crystal & symmetry & observed & method & remark & result \\
\hline
CaAgP & No. 62 & - & r2SCAN & - & C$_{V}$ at 50 K 23.1 J/(mol K); C$_{V}$ at 100 K 47.4 J/(mol K); C$_{V}$ at 200 K 65.4 J/(mol K); C$_{V}$ at 298 K 70.2 J/(mol K); C$_{V}$ at 600 K 73.8 J/(mol K); C$_{V}$ at 1000 K 74.4 J/(mol K) \\
BaRhZn$_{2}$ & No. 160 & - & r2SCAN & - & E above hull 15 meV per atom; energy of cohesion 2.99 eV per atom; Fermi-level density of states 0.46 per eV per atom; bare Sommerfeld coefficient 4.28 mJ/(mol K²); D$_{calc}$ 6.52 g/cc \\
In$_{2}$SiO$_{5}$ & No. 15 & - & PET-MAD, harmonic, at constant volume, on a structure that the potential relaxed and DFT didn't & - & MLIP harmonic C$_{V}$(298 K) 143.2 J/(mol K) \\
LaNi$_{2}$PN & No. 63 & - & PBEsol+DMFT & - & electronic specific heat coefficient 9.795 mJ/(mol K²) \\
ZrTi3C2 & P-3m1 & - & r2SCAN & - & E above hull 78 meV per atom; energy of cohesion 6.50 eV per atom; Fermi-level density of states 0.55 per eV per atom; bare Sommerfeld coefficient 7.80 mJ/(mol K²); D$_{calc}$ 4.99 g/cc \\
Ti$_{2}$V$_{3}$Al$_{2}$ & No. 12 & - & r2SCAN & - & E above hull 43 meV per atom; energy of cohesion 4.63 eV per atom; Fermi-level density of states 0.73 per eV per atom; bare Sommerfeld coefficient 12.11 mJ/(mol K²); D$_{calc}$ 4.66 g/cc \\
ScRuSn$_{2}$ & No. 139 & - & r2SCAN & - & E above hull 79 meV per atom; energy of cohesion 4.63 eV per atom; Fermi-level density of states 0.39 per eV per atom; bare Sommerfeld coefficient 3.64 mJ/(mol K²); D$_{calc}$ 7.77 g/cc; formation energy per atom including spin-orbit coupling -0.411 eV per atom \\
ScFe$_{10}$Si$_{2}$ & No. 71 & - & r2SCAN & - & E above hull 31 meV per atom; energy of cohesion 4.81 eV per atom; Fermi-level density of states 0.54 per eV per atom; bare Sommerfeld coefficient 16.6 mJ/(mol K²); D$_{calc}$ 6.74 g/cc \\
TiAlCo$_{2}$ & No. 123 & - & PBEsol+DMFT & - & electronic specific heat coefficient 15.100 mJ/(mol K²) \\
Ca$_{3}$ZrZn$_{4}$ & No. 123 & - & r2SCAN & - & E above hull 46 meV per atom; energy of cohesion 2.45 eV per atom; Fermi-level density of states 0.57 per eV per atom; bare Sommerfeld coefficient 10.72 mJ/(mol K²); D$_{calc}$ 4.37 g/cc \\
Er(SeO$_{3}$)F & No. 14 & - & r2SCAN & - & C$_{V}$ at 50 K 23.4 J/(mol K); C$_{V}$ at 100 K 56.4 J/(mol K); C$_{V}$ at 200 K 97.2 J/(mol K); C$_{V}$ at 298 K 117.6 J/(mol K); C$_{V}$ at 600 K 139.2 J/(mol K); C$_{V}$ at 1000 K 145.8 J/(mol K) \\
Na$_{3}$CePa$_{2}$Te$_{6}$ & No. 12 & - & r²SCAN+rVV10 & - & E above hull 32 meV per atom; energy of cohesion 4.25 eV per atom; Fermi-level density of states 0.60 per eV per atom; bare Sommerfeld coefficient 17.0 mJ/(mol K²); D$_{calc}$ 6.16 g/cc; formation energy per atom including spin-orbit coupling -1.195 eV per atom \\
KNaAsSe3 & Cmcm & - & r²SCAN+rVV10 & - & E above hull 35 meV per atom; energy of cohesion 3.00 eV per atom; Fermi-level density of states 0.07 per eV per atom; bare Sommerfeld coefficient 1.02 mJ/(mol K²); D$_{calc}$ 3.65 g/cc \\
ScNi$_{4}$Au & No. 216 & - & PBEsol+DMFT & - & electronic specific heat coefficient 25.626 mJ/(mol K²) \\
Pd$_{7}$Ge$_{2}$Bi & No. 139 & - & r2SCAN & - & E above hull 21 meV per atom; energy of cohesion 4.27 eV per atom; Fermi-level density of states 0.40 per eV per atom; bare Sommerfeld coefficient 9.3 mJ/(mol K²); D$_{calc}$ 10.91 g/cc; formation energy per atom including spin-orbit coupling -0.370 eV per atom \\
Bi$_{7}$Sb & No. 8 & - & r²SCAN+rVV10 & - & E above hull 5 meV per atom; energy of cohesion 2.58 eV per atom; Fermi-level density of states 0.07 per eV per atom; bare Sommerfeld coefficient 1.28 mJ/(mol K²); D$_{calc}$ 9.38 g/cc; formation energy per atom including spin-orbit coupling 0.002 eV per atom \\
W$_{2}$Co & No. 140 & - & r2SCAN & - & E above hull 113 meV per atom; energy of cohesion 6.77 eV per atom; Fermi-level density of states 0.78 per eV per atom; bare Sommerfeld coefficient 5.52 mJ/(mol K²); D$_{calc}$ 16.91 g/cc; formation energy per atom including spin-orbit coupling 0.123 eV per atom \\
Li$_{4}$Sm$_{3}$Ge$_{4}$ & No. 71 & - & r2SCAN & - & phonon entropy at 50 K 36 J/(mol K); phonon entropy at 100 K 114 J/(mol K); phonon entropy at 200 K 243 J/(mol K); phonon entropy at 298 K 337 J/(mol K); phonon entropy at 600 K 517 J/(mol K); phonon entropy at 1000 K 654 J/(mol K) \\
SrAgGaGe$_{2}$ & No. 119 & - & r2SCAN & - & E above hull 46 meV per atom; energy of cohesion 3.40 eV per atom; Fermi-level density of states 0.18 per eV per atom; bare Sommerfeld coefficient 2.15 mJ/(mol K²); D$_{calc}$ 6.30 g/cc \\
NbRhPt$_{14}$ & No. 123 & - & r2SCAN & - & E above hull 34 meV per atom; energy of cohesion 5.92 eV per atom; Fermi-level density of states 1.31 per eV per atom; bare Sommerfeld coefficient 49.3 mJ/(mol K²); D$_{calc}$ 19.87 g/cc; formation energy per atom including spin-orbit coupling -0.196 eV per atom \\
BaSrCa$_{2}$Ag$_{4}$ & No. 166 & - & r2SCAN & - & E above hull 73 meV per atom; energy of cohesion 2.65 eV per atom; Fermi-level density of states 0.78 per eV per atom; bare Sommerfeld coefficient 14.64 mJ/(mol K²); D$_{calc}$ 5.34 g/cc \\
Y4CuTeSe2 & P2/m & - & r²SCAN+rVV10 & - & E above hull 67 meV per atom; energy of cohesion 5.12 eV per atom; Fermi-level density of states 0.57 per eV per atom; bare Sommerfeld coefficient 10.80 mJ/(mol K²); D$_{calc}$ 5.85 g/cc; formation energy per atom including spin-orbit coupling -1.441 eV per atom \\
WRe & No. 131 & W0.50Re0.50 (alloy, D8b (sigma), P42/mnm): Sommerfeld coefficient = 2.69 mJ/(mol K²) (low-temperature calorimetry) & r²SCAN with the coupling to phonons & - & r2SCAN Sommerfeld coefficient 10.90 mJ/(mol K²) \\
silver metatitanate (Ag2TiO3) & No. 15 & - & PBEsol, harmonic & - & ω$_{upper}$/ω$_{lower}$ for the first phonon band gap (PBEsol, 1 if none) 1; PBEsol zero-point energy 51.4 meV per atom; PBEsol vibrational entropy S$_{vib}$ at 298 K 173.4 J/(mol K) \\
indium(II) sulfide (InS) & No. 58 & heat capacity = 11.502 cal/(mol K) (298 K), standard entropy = 67 J/(mol K) (298.15 K) & PBEsol & doubtful: it relaxed to a cell whose proportions differ from the given one's by over 8% & linear CTE α$_{avg}$ (300 K) 2.946 10⁻⁶/K; heat-capacity-weighted average of the mode Grüneisen parameters at 300 K 0.137; constant-pressure heat capacity at 300 K 46.56 J/(mol K); standard entropy at 298.15 K 71.16 J/(mol K) \\
ScV$_{2}$Pd$_{9}$ & No. 123 & - & r2SCAN & - & E above hull 2 meV per atom; energy of cohesion 4.66 eV per atom; Fermi-level density of states 0.52 per eV per atom; bare Sommerfeld coefficient 14.8 mJ/(mol K²); D$_{calc}$ 10.23 g/cc \\
Y$_{8}$RuAg$_{2}$ & No. 12 & - & r2SCAN & - & E above hull 44 meV per atom; energy of cohesion 4.29 eV per atom; Fermi-level density of states 0.67 per eV per atom; bare Sommerfeld coefficient 17.3 mJ/(mol K²); D$_{calc}$ 5.73 g/cc \\
Na$_{3}$Mn$_{3}$CrS$_{8}$ & No. 166 & - & r2SCAN & - & E above hull 26 meV per atom; energy of cohesion 3.75 eV per atom; Fermi-level density of states 0.31 per eV per atom; bare Sommerfeld coefficient 10.8 mJ/(mol K²); D$_{calc}$ 3.15 g/cc \\
Mn$_{2}$AuC & No. 194 & - & r2SCAN & - & E above hull 153 meV per atom; energy of cohesion 4.48 eV per atom; Fermi-level density of states 0.36 per eV per atom; bare Sommerfeld coefficient 3.36 mJ/(mol K²); D$_{calc}$ 10.8 g/cc; formation energy per atom including spin-orbit coupling -0.114 eV per atom \\
Nb$_{3}$VS$_{8}$ & No. 187 & - & PBEsol+DMFT & - & electronic specific heat coefficient 36.94 mJ/(mol K²) \\
NiMnSe$_{2}$ & No. 123 & - & r²SCAN+rVV10 & - & E above hull 92 meV per atom; energy of cohesion 4.00 eV per atom; Fermi-level density of states 0.11 per eV per atom; bare Sommerfeld coefficient 1.04 mJ/(mol K²); D$_{calc}$ 6.31 g/cc \\
ScRu$_{2}$Ga & No. 225 & - & r2SCAN & - & E above hull 55 meV per atom; energy of cohesion 5.32 eV per atom; Fermi-level density of states 1.13 per eV per atom; bare Sommerfeld coefficient 10.64 mJ/(mol K²); D$_{calc}$ 8.89 g/cc \\